DFT results

r2SCAN run on Al6ThSmLa (P-6m2, #187) (remark: 4f moments left out) finished: magnetic moment = 0.00 μB per formula unit
r2SCAN run on Hg2CuBSe4 (I-4, #82) finished: magnetic moment = 0.00 μB/formula unit
r2SCAN+rVV10 run on IrPTe (P2_13, #198) finished: total magnetic moment = 0.00 μB/formula unit
r2SCAN+rVV10 run on InCu2SbS4 (Cmc2_1, #36) finished: net magnetic moment per formula unit = 0.00 μB
HSE06 run on AuFeF6 (R-3, #148) finished: magnetic moment per formula unit = 3.00 μB
r2SCAN+rVV10 run on Pt3PdNi4 (I4/mmm, #139) (remark: another spin order may be lower) finished: magnetic moment = 5.02 μB per formula unit
r2SCAN run on Cd3Au2La (P6/mmm, #191) finished: total magnetic moment per formula unit = 0.00 μB
r2SCAN run on In3CrTi4 (P4/mmm, #123) finished: magnetic moment = 0.4 μB per formula unit
r2SCAN run on Ta3HfGdC5 (R3m, #160) finished: total magnetic moment per formula unit = 0.00 μB
r2SCAN+rVV10 run on BeLa2CO (I4mm, #107) finished: total magnetic moment = 0.00 μB per formula unit
r2SCAN+rVV10 run on Heusler InZrAu2 finished: net magnetic moment per formula unit = 0.00 μB
MS2 run on full-Heusler SnVNi2 (remark: in its own antiferromagnetic order) finished: net moment per formula unit = 0.00 μB
r2SCAN+U run on NiPd2O3 (Pmm2) finished: total magnetic moment = 0.2 μB per formula unit
r2SCAN+rVV10 run on InPt2K (I-42d, #122) finished: magnetic moment = 0.00 μB per formula unit
r2SCAN run on VSc3O (P4/mmm, #123) finished: total spin moment per formula unit = 0.00 μB
r2SCAN run on BaGaP2O8 (P-3, #147) finished: net magnetic moment per formula unit = 1.00 μB
r2SCAN+rVV10 run on ZrMgTe3 (I4_1/amd, #141) finished: magnetic moment = 0.00 μB/formula unit
PBEsol+D3(BJ)+U run on Zn2EuGe2 (I4/mmm, #139) finished: total magnetic moment per formula unit = 7.10 μB
r2SCAN run on RuMnO3 (R3c, #161) (remark: doubtful; another spin order may be lower) finished: total spin moment = 3.0 μB per formula unit
PBE run on NiMnO2 (Fd-3m, #227) (remark: not the ground state; doubtful) finished: magnetic moment = 4.70 μB per formula unit
r2SCAN+rVV10 run on AuCdNaO2 (C2/m, #12) finished: total spin moment = 0.00 μB/formula unit
r2SCAN+rVV10 run on Ga5Mn2Sc (I4/mmm, #139) finished: magnetic moment = 0.00 μB/formula unit
LDA run on K2ReF6 (potassium hexafluororhenate(IV)) (P-3m1, #164) (remark: other calculations of this phase find no net moment) finished: total magnetic moment = 3.00 μB per formula unit
r2SCAN run on WY6O12 (R-3, #148) finished: net magnetic moment = 0.00 μB/formula unit
r2SCAN run on SnSc2La2GeO (C2/m, #12) finished: net moment = 1.8 μB/formula unit
PBEsol run on AlNb3C2 (P6_3/mmc, #194) finished: magnetic moment per formula unit = 0.00 μB
r2SCAN run on KC4N3 (potassium tricyanomethanide) (P-1, #2) finished: net moment per formula unit = 0.00 μB
r2SCAN+rVV10 run on Pb2NaRbSe3 (P-1, #2) finished: total spin moment = 0.00 μB/formula unit
r2SCAN run on Au6Cs5 (Cmmm, #65) finished: magnetic moment = 0.00 μB/formula unit
r2SCAN run on Au2Cd2S3 (F222, #22) finished: total spin moment = 0.00 μB/formula unit
r2SCAN run on Nb6TlS8 (P-3, #147) finished: total magnetic moment = 0.00 μB per formula unit
r2SCAN run on MgSiAsP (I2_12_12_1, #24) finished: net moment = 0.00 μB/formula unit